Within DFT-HSE06, Cs$_2$LiCdF$_6$ (space group #139) (remark: doubtful: it relaxed to a cell whose proportions differ from the given one's by over 8%) is found to have a calculated bandgap energy of 0.0 eV.

Within r2SCAN and HSE06, SrCuF$_5$ (space group #15) is found to have a highest polar LO phonon frequency of 639 cm^-1.

a hexagonal YCuO$_2$(10$\bar{1}$0)/tetragonal Bi$_2$O$_2$Se(101) stack was studied in r2SCAN+rVV10, where its work of separation W$_{sep}$ equals 0.61 J m⁻², its minimum distance across the interface d$_{min}$ equals 2.27 angstrom and its interface dipole (ID) equals 0.70 eV.

the (20$\bar{1}$) Sc$_5$C surface (space group #12) was studied in DFT-r2SCAN, where its specific surface energy equals 1.2 J m⁻².

HfTi$_3$Si$_4$ (space group #6) was studied in DFT-r2SCAN, where its hafnium electric field gradient (V$_{zz}$) equals -5.33 ×10²¹ V/m², its (V$_{xx}$ − V$_{yy}$)/V$_{zz}$ at the Hf site equals 0.26, its Hf quadrupolar coupling magnitude equals 434 MHz and its highest-frequency Hf NQR line equals 92.4 MHz.

Neutral Zr on the Rh site in Zr$_2$MoRh (space group #123) (32-atom cell) was studied in DFT-HSE06, where its electronic DOS in a window of about ±0.4 eV centered on the Fermi energy equals 0.643 states/eV per atom.

ScMg$_2$Rh (space group #139) was studied in DFT-r2SCAN, where its Sc 3d projected DOS at the Fermi level (states/eV per Sc atom) equals 0.58 and its Rh 4d projected DOS at the Fermi level (states/eV per Rh atom) equals 0.19.

Within r2SCAN+U, NiTeO4 (space group Imma) is found to have a Pugh ratio (K/G) of 1.67, a P-wave velocity V$_P$ of 5.34 km/s, a transverse elastic wave velocity v$_t$ of 3.08 km/s, an average speed of sound of 3.42 km/s, a θ$_{Debye}$ of 432 K and a minimum lattice thermal conductivity κ$_{min}$ of 1.2 W m⁻¹ K⁻¹.

Within r2SCAN with HSE06 band edges, Ge vacancy in Cd2GeSiP4 (space group I-4) (in the growth that favours it most) is found to have a formation energy with the Fermi level at midgap of 2.25 eV.

Co$_4$PdPt$_3$ (space group #8) was studied in DFT-PBEsol, where its V/N equals 13 Å³ per atom.

Within DFT-r2SCAN, the (010) surface of Ca3Ga3Al2 (space group Cmcm) (ending in 2 Ca over 2 Ga) is found to have a tensile surface stress τ averaged over in-plane directions of 0.7 N/m.

Within DFT-r2SCAN, Pb3Zr2TiO9 (space group Cm) is found to have an electron effective mass m$_e$* along the c direction of 1.2 m_0, an electron effective mass along b of 2.7 m_0 and an electron effective mass along a of 3.1 m_0.

Mn$_6$TiO$_{12}$ (space group #2) was studied in r2SCAN+U, where its energy above hull (E$_{hull}$) equals 85 meV per atom and its density ρ equals 4.93 g/cm3.

A Nb interstitial in Nb$_2$P$_4$O$_{15}$ (space group #4) was studied in r2SCAN with HSE06 band edges, where its unpaired electron count at charge +5 equals 0.00, its unpaired electron count at charge +4 equals 1, its unpaired electron count at charge +3 equals 0.00, its unpaired electron count at charge +2 equals 1 and its unpaired electron count at charge 0 equals 1.

Within DFT-r2SCAN, Sc6PSe5 (space group C2/m) is found to have a real part of the dielectric function at 633 nm of -1.9 and an imaginary dielectric function ε$_2$(633 nm) of 4.5.

Tl$_3$Ho$_3$PaS$_8$ (space group #166) was studied in r2SCAN+rVV10 shifted to the HSE06 gap, where its long-wavelength refractive index equals 2.37, its high-frequency dielectric constant ε$_∞$ equals 5.63, its n(589 nm) equals 2.56, its static electronic birefringence equals 0.010, its birefringence value (Δn) at λ = 589 nm equals 0.027 and its direct absorption onset at α = 1 μm⁻¹ equals 2.09 eV.

Within DFT-r2SCAN, CuAu$_4$ (space group #139) is found to have a real part of the dielectric function at 633 nm of -9.4 and an imaginary dielectric function ε$_2$(633 nm) of 5.0.

Within DFT-PBEsol, Hf$_2$Ag$_2$ZnF$_{14}$ (space group #12) is found to have a V/N of 14 Å³ per atom.

Within PET-MAD-S 1.6 (machine-learned potential), NbRuRhAl (space group P4mm) is found to have a minimum optical phonon frequency ω$_{min}$ at the Γ point (imaginary modes negative) of 121.5 cm^-1.

Co$_4$AlGe (space group #26) was studied in DFT-r2SCAN, where its 3d-projected electron count per Co site in the occupied bands equals 7.9, its mean energy of the filled cobalt 3d states measured from the Fermi level equals -2.29 eV, its 3p-projected electron count per Al site in the occupied bands equals 2.5, its mean energy of the filled aluminum 3p states measured from the Fermi level equals -4.21 eV, its 4s-projected electron count per Ge site in the occupied bands equals 1.4 and its mean energy of the filled germanium 4s states measured from the Fermi level equals -10.06 eV.

Cs$_2$KMg$_2$Br$_7$ (space group #139) was studied in r2SCAN+rVV10, where its avg. Bader vol. (Cs) equals 38.4 Å^3, its avg. Bader vol. (K) equals 23.6 Å^3, its avg. Bader vol. (Mg) equals 5.9 Å^3 and its avg. Bader vol. (Br) equals 39.2 Å^3.

Sr$_3$Cu$_4$Si$_4$ (space group #71) was studied in DFT-r2SCAN, where its ε$_2$^inter(0.5 eV) equals 46, its ε$_2$^inter(0.75 eV) equals 25, its ε$_2$^inter(1 eV) equals 29, its ε$_2$^inter(1.25 eV) equals 17, its ε$_2$^inter(1.5 eV) equals 14 and its ε$_2$^inter(2 eV) equals 8.9.

Within r2SCAN+rVV10, BiRuO$_5$ (space group #1) is found to have a net spin moment of 0.0 μB per atom.

Within DFT-r2SCAN, Sr$_2$Rh$_3$PdGe$_4$ (space group #115) is found to have a ⟨q$_{Bader}$⟩(Sr) of 1.40 e, a ⟨q$_{Bader}$⟩(Rh) of -0.79 e, a ⟨q$_{Bader}$⟩(Pd) of -0.55 e and a ⟨q$_{Bader}$⟩(Ge) of 0.03 e.